RhIn3 (Pnma) | HSE06 (remark: doubtful: it includes the strain energy of another functional's geometry) | energy difference ΔE with respect to the P42/mnm phase 35.49 meV/atom